Computed values

K2CuVSe4 in Fddd, no. 70
functional: r2SCAN+rVV10
absolute value of eQV_zz/h at the copper nucleus: 6.56 MHz
highest NQR transition frequency for Cu: 3.42 MHz
EFG Vzz (V): 1.09 ×10²¹ V/m²
EFG asymmetry (V): 0.30
absolute value of eQV_zz/h at the vanadium nucleus: 1.37 MHz
highest NQR transition frequency for V: 0.291 MHz

HfFeNiSi2 in I-4m2, no. 119, uniaxial strain ε = -1.6% along [001]
functional: r2SCAN
lowest zone-center optical phonon frequency (negative if imaginary): 137.1 1/cm

YP5O14 in C2/c, interstitial O
functional: r2SCAN with HSE06 band edges
(−/2−) defect level above the top of the valence band: 2.87 eV
(−/2−) defect level below the bottom of the conduction band: 4.62 eV

CaMnBeP2 in P21/m, no. 11, (11-1)-oriented surface
functional: r2SCAN
valence band maximum below the vacuum level: 3.81 eV